Simulation summary

1. titanium disulfide (space group C2/m, No. 12): r²SCAN+rVV10 Wulff-averaged surface energy 0.30 J m-2, surface area fraction of the dominant form on the equilibrium crystal shape 39 %, particle flatness (Wulff model) 1.91, crystal elongation from the Wulff construction 1.73, sphericity of the equilibrium crystal shape 0.78, 5 nm particle formation energy -1.383 eV atom⁻¹
2. Zr6AuSn2 (space group P-62m), face: (0 0 1): r²SCAN+rVV10 Wulff-averaged surface energy 1.91 J m-2, surface area fraction of the dominant form on the equilibrium crystal shape 40 %, particle flatness (Wulff model) 1.1, crystal elongation from the Wulff construction 1, sphericity of the equilibrium crystal shape 0.97, 5 nm particle formation energy -0.204 eV atom⁻¹
3. Sc₁₀Ga₃Sb₃ (space group Amm2, No. 38): r²SCAN Wulff-averaged surface energy 1.30 J m-2, surface area fraction of the dominant form on the equilibrium crystal shape 21 %, particle flatness (Wulff model) 1.168, crystal elongation from the Wulff construction 1.02, sphericity of the equilibrium crystal shape 0.96, 5 nm particle formation energy -0.590 eV atom⁻¹